Computed values

| compound | symmetry | theory | λ at the reflectance dip [nm] | reflectivity at the bottom of the spectral dip [%] |
|---|---|---|---|---|
| ZrCuAgAl | F-43m | r²SCAN | 400 | 38 |
| Sc4GeSeS2 | P2/m | r²SCAN | 720 | 32 |
| PrRe4Si2 | Cmmm | r²SCAN | 620 | 41 |
| Ti3Rh2Cu | P4/mmm | r²SCAN | 520 | 39 |
| Ni2TaAl | Fm-3m | r²SCAN | 720 | 37 |
| YMgAuZn | F-43m | r²SCAN | 540 | 39 |
| ScZrNi2Sn2 | R3m | r²SCAN | 530 | 41 |
| Ti3C2Sb | P6_3/mmc | r²SCAN | 530 | 40 |